ZrSiO4 (110) (I4_1/amd) covered by MgF2 (100) (P4_2/mnm), fit 2 by r2SCAN+rVV10 → work of separation 1.85 J/m², shortest distance across 2.02 Å, interface dipole -0.174 eV
Mg (0001) (P6_3/mmc) covered by TiSi2 (001) (Fddd) by r2SCAN+rVV10 → work of separation 1.66 J/m², shortest distance across 2.61 Å, contact potential -0.284 eV
Sb2S3 (100) (Pnma) covered by RuB2 (110) (Pmmn) by r2SCAN+rVV10 (remark: this method failed a lab check: work of separation) → work of separation 1.03 J/m²
BaMg2Bi2 (0001) (P-3m1) covered by Ti (0001) (P6_3/mmc) by r2SCAN+rVV10 (remark: this method failed a lab check: work of separation) → work of separation 1.94 J/m²